First-principles data

Task: estimate the r2SCAN+SOC result for TiAu2Al [Fm-3m].
Answer: conventional cell volume (16 atoms) 262.1 Å³

Task: estimate the GGA-PBEsol result for ZrAgSn [Pnma, no. 62].
Answer: cell volume V (Z = 4) 241.8 Å³ and volume per atom 20.15 Å³

Q: What does rev-vdW-DF2 give for Po6Bi5AsSe3 [Cm, no. 8]?
A: The volume of the conventional unit cell (Z = 2) is 997.9 Å³.

Task: estimate the r2SCAN+rVV10 result for NaLiBe2N2 [P2_1, no. 4].
Answer: unit cell volume 116.3 Å³ and number of formula units Z 2

Q: What does r²SCAN give for Ta3Ni [Pm-3n]?
A: The unit cell volume is 129.9 Å³ and the number of formula units Z is 2.

Q: What does r²SCAN give for Ca2Pt3Ga [R-3m, no. 166]?
A: The cell volume V (hexagonal axes, 18 atoms) is 333.0 Å³.

Task: estimate the r2SCAN+U result for NaCrTiO4 [Pnma].
Answer: unit cell volume 286.7 Å³ and number of atoms in the cell 28

Task: estimate the r²SCAN result for Pb2La2O7 [Cmc21].
Answer: volume of the conventional unit cell 673.2 Å³ and number of atoms in the cell 44

Task: estimate the r2SCAN+U result for TiNbO4 [C2/c].
Answer: unit cell volume (24 atoms) 252.7 Å³

Q: What does r²SCAN give for LuTaGe [I4/mmm, no. 139]?
A: The unit cell volume is 240.4 Å³ and the number of formula units Z is 4.

Task: estimate the r2SCAN+rVV10 result for ordered Al0.5Ga0.5SF [Pm, no. 6].
Answer: unit cell volume (6 atoms) 113.9 Å³

Q: What does HISS give for Pb2Cd2S3Te [Pm, no. 6]?
A: The unit cell volume is 240.4 Å³ and the number of formula units Z is 1.